Within PET-OMat-S (machine-learned potential), Mo2IrSi3 (space group P4/mmm) (+3% biaxial strain in the (110) plane) (remark: without LO-TO splitting) is found to have a highest phonon wavenumber at q = 0 (without LO–TO splitting) of 326 cm-1.
Within r2SCAN+U, tetragonal Sr₂MnO₄ (space group I4/mmm) (remark: without LO-TO splitting) is found to have a highest phonon wavenumber at q = 0 (without LO–TO splitting) of 531 cm-1.
monoclinic La₆P₅S (space group C2/m) was studied in DFT-PBEsol (remark: without LO-TO splitting), where its highest phonon wavenumber at q = 0 (without LO–TO splitting) equals 273 cm-1.
tetragonal Hf₂ZrPt (space group P4/mmm) was studied in DFT-PBEsol (remark: without LO-TO splitting), where its highest phonon wavenumber at q = 0 (without LO–TO splitting) equals 196 cm-1.
orthorhombic Ag₈CuNi (space group Cmmm) (-1.5% biaxial strain parallel to (001)) was studied in DFT-PBEsol (remark: without LO-TO splitting), where its highest phonon wavenumber at q = 0 (without LO–TO splitting) equals 217 cm-1.
Within DFT-PBEsol, CaMg5Se6 (space group C2/m) (+0.5% biaxial strain in the (100) plane) (remark: without LO-TO splitting) is found to have a highest phonon wavenumber at q = 0 (without LO–TO splitting) of 312 cm-1.
Within LDA+SOC, tetragonal Fr₂KH₃ (space group I4/mmm) (remark: without LO-TO splitting) is found to have a highest phonon wavenumber at q = 0 (without LO–TO splitting) of 688 cm-1.
Within DFT (r2SCAN), cubic RbMgBO₃ (space group P2₁3) (remark: without LO-TO splitting) is found to have a highest phonon wavenumber at q = 0 (without LO–TO splitting) of 1336 cm-1.
tetragonal TlHBr₂ (space group I4/mcm) was studied in DFT-PBEsol (remark: without LO-TO splitting), where its highest phonon wavenumber at q = 0 (without LO–TO splitting) equals 940 cm-1.
orthorhombic Na₃TaSe₂Po₂ (space group Fmm2) was studied in DFT-PBEsol (remark: without LO-TO splitting), where its highest phonon wavenumber at q = 0 (without LO–TO splitting) equals 276 cm-1.
Within DFT (r2SCAN), NaNbO3 (space group Pmc21) (remark: without LO-TO splitting) is found to have a highest phonon wavenumber at q = 0 (without LO–TO splitting) of 917 cm-1.
monoclinic C₂₄H₂₀O₄ (space group P2₁/c) (at a pressure of 2 GPa) was studied in r2SCAN+D3(BJ) (remark: without LO-TO splitting), where its highest phonon wavenumber at q = 0 (without LO–TO splitting) equals 3271 cm-1.